Calculated properties

With HSE, we obtain for Bi2In2Au3 (C2/m, monoclinic) (remark: doubtful: it includes the strain energy of another functional's geometry) a formation energy of -0.04 eV/atom.
With HSE, we obtain for AuRhBa2Ge (P4/nmm, tetragonal) a calculated energy band gap of 0.00 eV.
With r²SCAN, we obtain for SnZn2K4Ge (Amm2, orthorhombic) a bulk modulus divided by modulus of rigidity of 1.94, a longitudinal acoustic velocity of 3.11 km s⁻¹, a shear-wave speed cs of 1.72 km s⁻¹, an average sound velocity of 1.92 km s⁻¹, a Debye temp. of 177 K and a minimum lattice thermal conductivity of 0.35 W/(m K).
With r²SCAN, we obtain for Pd2Ge (P6_3/mmc, hexagonal) (remark: doubtful: the cell is unstable against strain in DFT) an elastic modulus C11 of 208.1 GPa, an elastic modulus C12 of 219.4 GPa, an elastic modulus C13 of 127.8 GPa, an elastic modulus C33 of 190.3 GPa and an elastic modulus C44 of 35.76 GPa.
With r²SCAN+rVV10, we obtain for MgH2F14As2 (P-1, triclinic) a F 2p electron count per atom (filled states) of 5.6 and a mean energy of the filled fluorine 2p states measured from the valence band edge of -1.89 eV.
Calculations on non-crystalline HfO2-WO3-La2O3 (39 mol% WO3 and 2.6 mol% La2O3, balance HfO2) with r²SCAN+rVV10 (remark: a learned potential made the glass) yield an ε∞ of 3.99 and a static dielectric constant of 14.9.
Calculations on RbAuI4O12 (C2, monoclinic) (T = 300 K) with r²SCAN yield an a-axis κph within one 100 nm crystallite of 0.99 W/(m K), a κL along b in a single 100 nm grain of 0.48 W/(m K) and a lattice contribution to the thermal conductivity along c within one grain of size 100 nm of 1.0 W/(m K).
With r²SCAN, we obtain for AgAu2 (Immm, orthorhombic) a DOS near EF (about ±0.2 eV) of 0.260 states/eV per atom, a mean Fermi speed of 12.22 10⁵ m/s, a shear modulus (VRH average) of 26.66 GPa, a VRH-averaged elastic modulus E of 75.09 GPa, a Hill-averaged Poisson ratio of 0.408 and a polycrystalline longitudinal elastic wave velocity vl of 3.290 km s⁻¹.
Calculations on Ca4N2HCl (R-3m, rhombohedral) with GGA-PBEsol (remark: without LO-TO splitting) yield a highest phonon wavenumber at q = 0 (without LO–TO splitting) of 806 cm-1.
Calculations on TaNb2Fe8Al (P3m1) with r²SCAN yield a 11 component of the elastic stiffness tensor in Voigt notation of 300 GPa, a 12 component of the elastic stiffness tensor in Voigt notation of 105 GPa, a 13 component of the elastic stiffness tensor in Voigt notation of 94.1 GPa, a 33 component of the elastic stiffness tensor in Voigt notation of 319 GPa, a 44 component of the elastic stiffness tensor in Voigt notation of 72.2 GPa and a 14 component of the elastic stiffness tensor in Voigt notation of 0.9 GPa.
With r²SCAN, we obtain for Al6AuLa2Si4 (R-3m, rhombohedral) an absorption cross section per unit volume of a small sphere in water from 400 to 700 nm of 11 μm²/μm³ and an absorption cross section per unit volume of a small sphere in water from 700 to 1350 nm of 6.1 μm²/μm³.
With r²SCAN+rVV10, we obtain for a V_{S} (q = 0) center in Sn3S4 (C2/m, monoclinic) a total magnetic moment change ΔM upon vacancy formation of 0.00 μ_B.
With PET-OMAD-S (machine-learned potential), we obtain for ordered ZnS0.8Te0.2 (P3m1, trigonal) (uniaxial strain ∥ [1-100]: -2%) an E(ε) − E(0) of 2.203 meV atom⁻¹ and a uniaxial stress (+ tensile, − compressive) of -1.681 GPa.
Calculations on MoNdBa2O6 (C2/m, monoclinic) with r²SCAN+U yield a Néel temperature excluding 4f moments of 28 K, a mean-field transition temperature TMF without 4f moments of 49 K, a Curie-Weiss temperature ΘCW (4f moments not included) of -46 K, a spin-wave bandwidth of 27 meV and a maximum magnon velocity v_max of 17 km s⁻¹.
With r²SCAN, we obtain for La2ReO5 (I4/m) a formation energy of -3.07 eV/atom.
With r²SCAN+U, we obtain for sarcopside Fe3(PO4)2 (P21/c) (at 600 K) a wavenumber below which vibrational modes carry 50% of the heat current of 63 cm-1 and a wavenumber below which vibrational modes carry 90% of the heat current of 183 cm-1.
Calculations on CoNb4 (I4/m, tetragonal) with PET-OMat-S (machine-learned potential) yield a lowest optical phonon frequency at Γ (imaginary shown as negative) of 123.7 cm-1.
Calculations on ZnIr2TiLa (I-4m2, tetragonal) with r²SCAN yield an average interband ε₂ between 800 and 2500 nm of 40.
Calculations on Sc2FeRuIn2 (Amm2) (+3.6% uniaxial strain along [100]) with MACE-MPA-0 (machine-learned potential) (remark: without LO-TO splitting) yield a highest phonon wavenumber at q = 0 (without LO–TO splitting) of 236 cm-1.
Calculations on Al3GaMn (Imma, orthorhombic) (biaxially strained by -0.75% in the (001) plane) with GGA-PBEsol yield an average volume per atom of 15.0 Å³ per atom.
With r²SCAN, we obtain for Ag3Y (Pmmn, orthorhombic) a mean Bader effective charge QB of Y of 1.72 e and a mean Bader effective charge QB of Ag of -0.57 e.
With r²SCAN+D3(BJ)-ATM, we obtain for Pt2Rb3KH4 (P-4m2, tetragonal) a lowest optical phonon frequency at Γ (imaginary shown as negative) of 36.21 cm-1, an average high-frequency dielectric constant of 3.263, a directionally averaged long-wavelength refractive index of 1.806 and a birefringence n∥ − n⊥ relative to the optic axis of -0.014.
With GGA-PBEsol, we obtain for MgCd2S2Se (Imm2) an average volume per atom of 25.1 Å³ per atom.
Calculations on Ga2PtBa3 (C2/c, monoclinic) with r²SCAN yield a bare plasma frequency ωpl of 1.99 eV, a √⟨v_F²⟩ of 3.45 ×10⁵ m/s, a ρ·λ of 46.3 ×10⁻¹⁶ Ω m², an ωp,min of 1.30 eV, a largest principal value of ωp of 2.88 eV and a figure of merit ρλ along the optimal transport axis of 24.1 ×10⁻¹⁶ Ω m².
Calculations on yttrium hydroxide (R-3, rhombohedral) with r²SCAN yield an effective mass of holes in the a–b plane of 7.1 m0 and an effective mass of holes in the c direction of 6.1 m0.
Calculations on Rh4Ba2Si5 (Cmcm, orthorhombic) with r²SCAN yield an absorption cross section per unit volume of a small sphere in water from 400 to 700 nm of 12 μm²/μm³ and an absorption cross section per unit volume of a small sphere in water from 700 to 1350 nm of 3.9 μm²/μm³.
Calculations on SnPO4 (P2_1/c, monoclinic) with r²SCAN yield a 46 component of the elastic stiffness tensor in Voigt notation of 2.7 GPa.
Calculations on PuLi2Br6 (P-31m, trigonal) with r²SCAN+rVV10 yield a Pu local moment of 4.02 μ_B and a Br local moment of -0.04 μ_B.
With r²SCAN, we obtain for MnCu3 (Pm-3m) an average linear thermal expansion coefficient at 300 K of 15.8 ppm/°C, a mean αL (300–1000 K) of 16.4 ppm/°C, a fully quasi-harmonic thermal expansion coefficient at 300 K of 17.4 ppm/°C, an average Gruneisen parameter at 300 K of 1.97, a rate of pressure rise with temperature at constant volume at 300 K of 6.3 MPa/K and a relative volume increase due to zero-point motion of 0.59 % of volume.
Calculations on Al2Np (Fd-3m, cubic) with r²SCAN yield a Fermi-level DOS projected onto Np 6d orbitals (per eV per Np atom) of 0.60, a Fermi-level DOS projected onto Np 5f orbitals (per eV per Np atom) of 0.47 and a Fermi-level DOS projected onto Al 3p orbitals (per eV per Al atom) of 0.23.
Calculations on NiP3O9 (Pbcm, orthorhombic) with HSE yield a largest absolute integrated magnetization in any Ni atomic sphere of 0.92 μ_B.
Calculations on VW (Fd-3m) (-0.75% biaxial strain in the (111) plane) with PET-OMat-S (machine-learned potential) yield an average volume per atom of 14.8 Å³ per atom.